First-principles data

## SrGdAgSe2S (Cmcm), 155Gd Mössbauer spectrum
r2SCAN+rVV10 results
Gd IS (vs. SmPd₃ source): 0.56 mm/s
eQV_zz(Gd): 1.96 mm/s
Vzz at the Gd nucleus: 4.46 ×10²¹ V/m²
asymmetry parameter of the electric field gradient at Gd: 0.31